1. Ca4LaSe5 in I4/mmm: r²SCAN+rVV10 unscreened intraband plasma energy 2.40 eV, minimum unscreened ħω_p over polarizations 0.73 eV, energy of the lowest-lying plasmon 1.19 eV, interband absorption edge 3.37 eV, energy width of the transparent range above the plasmon 2.18 eV, solar energy absorption of an opaque layer 75 %